HfTi2Se4 (space group C2/m, no. 12); r2SCAN; elastic stiffness C44: 47.1 GPa; elastic stiffness C55: 39.8 GPa; elastic stiffness C66: 49.4 GPa; elastic stiffness C15: -1.7 GPa; elastic stiffness C25: 13.2 GPa; elastic stiffness C35: 17.1 GPa
Zr5C3As2 (space group R-3m, no. 166); r2SCAN; elastic stiffness C11: 301 GPa; elastic stiffness C12: 102 GPa; elastic stiffness C13: 121 GPa; elastic stiffness C33: 335 GPa; elastic stiffness C44: 146 GPa; elastic stiffness C14: 1.8 GPa
Zr10Ga3Bi3 (space group P-62m, no. 189); r2SCAN; elastic stiffness C11: 194 GPa; elastic stiffness C12: 101 GPa; elastic stiffness C13: 50.2 GPa; elastic stiffness C33: 206 GPa; elastic stiffness C44: 49.3 GPa
LiYbAs (space group Pnma, no. 62); r2SCAN; elastic stiffness C11: 107 GPa; elastic stiffness C12: 27.6 GPa; elastic stiffness C13: 16.9 GPa; elastic stiffness C22: 115 GPa; elastic stiffness C23: 43.4 GPa; elastic stiffness C33: 56.1 GPa
CaMg5 (space group P6/mmm, no. 191); r2SCAN; elastic stiffness C11: 62.6 GPa; elastic stiffness C12: 21.7 GPa; elastic stiffness C13: 12.5 GPa; elastic stiffness C33: 80.7 GPa; elastic stiffness C44: 24.5 GPa
Ti2Co7 (space group Fmmm, no. 69); r2SCAN; elastic stiffness C44: 78.8 GPa; elastic stiffness C55: 45.1 GPa; elastic stiffness C66: 83.6 GPa
LaCu2AlSi (space group P4/nmm, no. 129); r2SCAN; elastic stiffness C11: 195 GPa; elastic stiffness C12: 41.7 GPa; elastic stiffness C13: 74.9 GPa; elastic stiffness C33: 148 GPa; elastic stiffness C44: 78.7 GPa; elastic stiffness C66: 57.1 GPa
ZrTi3C2S2 (space group P3m1, no. 156); r2SCAN; elastic stiffness C11: 339 GPa; elastic stiffness C12: 90.2 GPa; elastic stiffness C13: 105 GPa; elastic stiffness C33: 364 GPa; elastic stiffness C44: 155 GPa; elastic stiffness C14: -6.3 GPa